{"formula": "Cd1 Te2 Zn1", "sg": "Pmm2, No. 25", "case": "-2% biaxial strain in the (001) plane", "xc": "bond-order (force field)", "remark": "without LO-TO splitting", "highest zone-center phonon [cm-1]": 240}
{"formula": "Cu3 Sc4 Zn1", "sg": "Pmmm, No. 47", "xc": "r²SCAN", "interband ε2 (0.5 eV)": 62, "interband ε2 (0.75 eV)": 27, "interband ε2 (1 eV)": 11, "interband ε2 (1.25 eV)": 9.3, "interband ε2 (1.5 eV)": 8.7, "interband ε2 (2 eV)": 8.3}
{"formula": "Ag2 Dy1 Er1 Te4", "sg": "Cmm2, No. 35", "xc": "r2SCAN+rVV10", "nearest neighbours (Ag–Te) [Å]": 2.87, "nearest neighbours (Er–Te) [Å]": 2.99, "nearest neighbours (Dy–Te) [Å]": 3.02}
{"formula": "Ga2 Pt1 Y5", "sg": "I4/mcm, No. 140", "xc": "r²SCAN", "plasma frequency [eV]": 1.89, "rms Fermi velocity [×10⁵ m/s]": 2.17, "resistivity times mean free path [×10⁻¹⁶ Ω m²]": 32.4, "lowest plasma frequency [eV]": 1.49, "highest plasma frequency [eV]": 2.06, "resistivity times mean free path along best axis [×10⁻¹⁶ Ω m²]": 28.5}